{"formula": "Ba5 F2 N4 Ti1", "sg": "Amm2", "xc": "r²SCAN", "avg. Bader charge (Ba) [e]": 1.37, "avg. Bader charge (Ti) [e]": 1.96, "avg. Bader charge (N) [e]": -1.77, "avg. Bader charge (F) [e]": -0.88}
{"formula": "Cu15 Pd2 Y2", "sg": "R3̄m", "xc": "r²SCAN", "avg. Bader charge (Y) [e]": 1.80, "avg. Bader charge (Pd) [e]": -0.47, "avg. Bader charge (Cu) [e]": -0.18}
{"formula": "Au1 In4 Ir1", "sg": "P4/mmm", "xc": "r²SCAN", "avg. Bader charge (Ir) [e]": -1.37, "avg. Bader charge (Au) [e]": -1.13, "avg. Bader charge (In) [e]": 0.62}
{"formula": "Co1 Rb1 S3 Zr1", "sg": "P2₁/m", "xc": "r²SCAN", "avg. Bader charge (Rb) [e]": 0.83, "avg. Bader charge (Co) [e]": 0.57, "avg. Bader charge (Zr) [e]": 2.11, "avg. Bader charge (S) [e]": -1.17}